Simulation summary

## tetragonal Li3Mg4Ni (space group P4/mmm)
DFT-r2SCAN results
unit cell volume (Z = 1): 148.7 Å³

## rhombohedral Na2Li2CaP2 (space group R-3m)
PET-OMAD-S+D3(BJ) (machine-learned potential) results
unit cell volume (hexagonal axes, 21 atoms): 376.9 Å³
volume per atom: 17.95 Å³

## orthorhombic SrNi2P4 (space group Fddd)
DFT-r2SCAN results
unit cell volume (Z = 8): 933.5 Å³

## orthorhombic Mn4AlB4 (space group Immm)
DFT-r2SCAN results
unit cell volume: 164.5 Å³
number of atoms in the cell: 18
volume per atom: 9.140 Å³

## B27-titanium monoboride
RPBE results
unit cell volume (Z = 4): 86.88 Å³

## C14 Laves phase TiFe2 (space group P63/mmc)
DFT-PBEsol results
unit cell volume: 143.6 Å³
number of atoms in the cell: 12

## BaCaTiSnO6 (space group I-4)
DFT-PBE results
unit cell volume (Z = 2): 262.2 Å³

## PtPd2NiSi4 (space group Pm)
DFT-PBE results
unit cell volume (8 atoms): 115.6 Å³

## tetragonal AlPb (space group P4/mmm)
rSCAN results
unit cell volume (2 atoms): 49.80 Å³

## triclinic MnScSb2O6 (space group P1)
r2SCAN+rVV10 results
unit cell volume: 153.9 Å³
number of formula units Z: 1

## triclinic YZr9O20 (space group P1)
DFT-r2SCAN results
unit cell volume: 346.5 Å³
number of atoms in the cell: 30

## cubic indium monobromide (space group Pm-3m)
DFT-PBE results
unit cell volume (Z = 1): 64.26 Å³
volume per atom: 32.13 Å³

## monoclinic LaBiO2Te (space group P21/m)
DFT-r2SCAN results
unit cell volume (10 atoms): 232.8 Å³

## tetragonal GdYNi2P8 (space group I4/mmm)
PBE+U results
unit cell volume (Z = 4): 890.4 Å³
volume per atom: 18.55 Å³

## trigonal LaLuAl2O6 (space group P-3m1)
DFT-PBEsol results
unit cell volume: 123.0 Å³
number of atoms in the cell: 10

## orthorhombic Gd6Ni2Sn (space group Immm)
DFT-r2SCAN results
unit cell volume (Z = 4): 946.1 Å³